Crystal; Space group; Functional; Film's extinction coefficient k at 365 nm; Film's refractive index n at 365 nm
D88 Zr₅Si₃; -; r2SCAN, with independent particles; 2.33; 2.48
Fe₂Co₃Ge; P-3m1; r2SCAN, with independent particles; 3.07; 2.53
LiPrGe; P4/nmm; r2SCAN, with independent particles; 2.37; 2.87
Sc₃O; P6₃22; r2SCAN, with independent particles; 1.73; 1.92